Calculated properties

formula & space group & theory & V/N [Å3/atom] \\
\hline
Zn2OSe & P41212 & r2SCAN+rVV10 & 16.9 \\
monoclinic Sr$_3$CoNbO$_7$ & Cm & r2SCAN+U & 13.6 \\